Substitutional Li on the Mg site in β-NaFeO2-type MgSnN₂ was studied in r²SCAN with HSE06 band edges (remark: further charges may be stable), where its unpaired electron count at charge 0 equals 1 and its unpaired electron count at charge -1 equals 0.00.